First-principles data

| Crystal | Symmetry | Method | Result |
|---|---|---|---|
| NaCuTiO₃ | Pnma | r²SCAN | effective electron mass in the b direction 2.0 m_0; electron effective mass along [001] 13 m_0; electron effective mass along [100] 45 m_0 |
| Cs₂NiP₂ | Cmcm | r²SCAN+rVV10 | electron effective mass along [100] 0.62 m_0; electron effective mass along [001] 0.79 m_0; effective electron mass in the b direction 0.88 m_0 |
| Rb₃GeS₃ | C2/m | r²SCAN+rVV10 | me* (9° from [001]) 0.62 m_0; effective electron mass in the b direction 0.69 m_0; electron eff. mass (9° off the (100) normal) 1.2 m_0 |
| Rb₂CaSn₂S₄ | C2/m | r²SCAN+rVV10 | effective electron mass in the b direction 0.19 m_0; effective electron mass at 6° to the ab-plane normal 0.89 m_0; effective electron mass at 6° to the a direction 1.8 m_0 |
| magnesium selenide (MgSe) | R3̄m | r²SCAN+rVV10 | mn* parallel to the (001) plane 0.24 m_0; electron effective mass along [001] 0.32 m_0 |
| NbO(AsO4) | Pnma | r²SCAN | effective electron mass in the b direction 0.34 m_0; electron effective mass along [001] 15 m_0 |
| TlHg₂InBr₄ | P1 | r²SCAN+rVV10 | electron m* at 8° relative to [11̄0] 0.35 m_0; electron m* at 6° relative to [111] 0.85 m_0; electron m* at 5° relative to [111̄] 1.9 m_0 |
| CsGdZnS₃ | Cmcm | r²SCAN+rVV10 | electron effective mass along [100] 0.72 m_0; electron effective mass along [001] 2.2 m_0; effective electron mass in the b direction 3.6 m_0 |
| Na₂CaZnAs₂ | Pmc2₁ | r²SCAN | electron effective mass along [100] 0.098 m_0; electron effective mass along [001] 0.11 m_0; effective electron mass in the b direction 0.14 m_0 |
| C8H10N4O2 | P-1 | r²SCAN+rVV10 | electron m* at 3° relative to [111] 1.9 m_0; electron m* at 5° relative to [111̄] 10 m_0; electron m* at 10° relative to [11̄0] 35 m_0 |
| C₂H₅N₃NaO₄PS | P1̄ | r²SCAN+rVV10 | me* at 7° from b 2.1 m_0; electron m* at 29° relative to [101̄] 11 m_0; electron m* at 14° relative to [101] 17 m_0 |
| NaCoF₆ | R3̄m | r²SCAN+U | mn* parallel to the (001) plane 27 m_0; electron effective mass along [001] 20 m_0 |